Q: What does r2SCAN+rVV10 give for Bi3La4Ca2N2 (space group I4/mmm, #139)?
A: The bulk modulus B0 is 58 GPa.

Task: estimate the r2SCAN meta-GGA result for v(N)[0] (site 3 of 4) in ordered Hf0.75Zr0.25N (space group R3m, #160) (supercell of 32 atoms).
Answer: mean outward relaxation of the nearest neighbours around the defect 0.074 Å and maximum host-atom displacement 0.101 Å

Task: estimate the HSE06 + SOC result for conduction electrons in ordered CuGa0.5Al0.5Te2 (space group I-4, #82).
Answer: thermopower S with 1e+18 carriers/cm³ at 300 K -394 μV/K, thermopower S with 1e+19 carriers/cm³ at 300 K -209 μV/K, thermopower S with 1e+20 carriers/cm³ at 300 K -90 μV/K and thermopower S with 1e+21 carriers/cm³ at 300 K -36 μV/K

Q: What does HSE06 hybrid DFT give for ordered Hf0.25Zr0.5Ti0.25N (space group Fmmm, #69)?
A: The calculated bandgap is 0.00 eV.

Q: What does r2SCAN meta-GGA give for Li2O (space group Pnma) (at 8 GPa) (remark: doubtful: two programs disagree under PBEsol)?
A: The me* is 0.96 m0.

Q: What does r2SCAN meta-GGA give for Cu6Pd12Mn (space group R-3, #148)?
A: The principal EFG component Vzz at the Mn site is -0.26 ×10²¹ V/m², the Mn-site field-gradient asymmetry parameter is 0.00, the Mn quadrupolar coupling constant CQ (absolute value) is 2.06 MHz, the highest-frequency Mn NQR line is 0.619 MHz, the principal EFG component Vzz at the Cu site is 0.58 ×10²¹ V/m² and the Cu-site field-gradient asymmetry parameter is 0.93.

Q: What does r2SCAN meta-GGA give for InAuZr2 (space group I4/mmm, #139)?
A: The unsigned on-site spin magnetic moment (Zr, w/ SOC) is 0.28 μ_B.

Q: What does r2SCAN+rVV10 and r2SCAN give for pyrophyllite dehydroxylate (Al2Si4O11)?
A: The Froehlich coupling parameter of the electron polaron is 1.99, the electron polaron binding energy Ep is 181 meV, the m*_pol (electron) is 0.75 m0, the valence-band Fröhlich constant is 7.50 and the mean polar LO phonon energy is 88 meV.

Q: What does r2SCAN+rVV10 give for MnFr2Te2S6 (space group P-3c1, #165)?
A: The energy above the hull (EAH) is 9 meV/atom, the crystal density is 4.63 g/cm^3 and the formation energy per atom including spin-orbit coupling is -0.684 eV per atom.

In experiments on Ga2HgSe4 (I-4), the smallest direct gap is 1.95 eV (thiogallate, 300 K, optical).
Q: What does HSE06@PBE give for defect chalcopyrite Ga2HgSe4 (space group I-4, #82)?
A: The calculated Eg^dir is 1.769 eV.

Task: estimate the HSE06 hybrid DFT result for FeCaF5 (space group P2_1/c, #14).
Answer: calculated smallest direct band-gap energy Eg,dir 5.11 eV

Task: estimate the r2SCAN+U result for GeVO4 (space group I41md) (at 600 K).
Answer: median mean free path of heat-carrying phonons 16 nm, v_median of heat-carrying phonons 4.4 km/s and median heat-carrier lifetime 3.4 ps

Task: estimate the r2SCAN meta-GGA result for Pt4Mg8B (space group Fd-3m, #227).
Answer: real part of the dielectric constant at a wavelength of 633 nm -8.4 and absorptive part ε2 of the complex permittivity for 633 nm light 21

Q: What does r2SCAN meta-GGA give for SmHP4O12 (space group P-1, #2) (remark: 4f levels left out)?
A: The calculated smallest direct band-gap energy Eg,dir is 6.80 eV.

Q: What does DFT (PBEsol) give for Y2AgGe (space group Amm2)?
A: The wavenumber of the lowest-lying optical phonon at the Brillouin zone centre (negative if imaginary) is 86.30 cm^-1.

Q: What does r2SCAN meta-GGA give for Rh5Ru3 (space group Pmm2, #25)?
A: The interband part of Im ε(ω) at a photon energy of 0.5 eV is 201, the interband part of Im ε(ω) at a photon energy of 0.75 eV is 122, the interband part of Im ε(ω) at a photon energy of 1 eV is 79, the interband part of Im ε(ω) at a photon energy of 1.25 eV is 62, the interband part of Im ε(ω) at a photon energy of 1.5 eV is 52 and the interband part of Im ε(ω) at a photon energy of 2 eV is 45.